DFT results

Zr4NO (I41md), -2% uniaxial strain along [001]; DFT (r2SCAN); average transverse strain: 0.441 %
Mg2LaTaO6 (R-3), +1% uniaxial strain along [11-20]; hybrid DFT (HSE06); average transverse strain: -0.269 %
beta-Cr₂N, -0.8% uniaxial strain along [0001]; DFT (r2SCAN); average transverse strain: 0.315 %